Simulation summary

DFT-r2SCAN run on Ti3Te (space group Pm-3n, #223) finished: formation energy = -0.37 eV/atom
r2SCAN with HSE06 band edges run on chalcopyrite CdGeP2 (space group I-42d, #122), In at the Cd position (In_Cd) finished: (+/0) CTL above the VBM = 1.66 eV, (+/0) CTL below the CBM = 0.01 eV [lab value: CdGeP2 (I-42d): defect level below the conduction band = 0.25 eV (for In, 2.4 to 300 K, donor, transport)]
DFT-r2SCAN run on Tl2Ca2HfTa2O10 (space group P2_1/c, #14) finished: calculated band gap = 3.42 eV
r2SCAN+U+rVV10 run on gamma-FeO(OH) (space group Cmc21) finished: electric field gradient Vzz at Fe = -2.23 ×10²¹ V/m², electric field gradient asymmetry η at the iron nucleus = 0.97, electric field gradient Vzz at H = 2.79 ×10²¹ V/m², electric field gradient asymmetry η at the hydrogen nucleus = 0.01, H quadrupolar coupling constant CQ (absolute value) = 0.193 MHz, highest NQR transition frequency for H = 0.145 MHz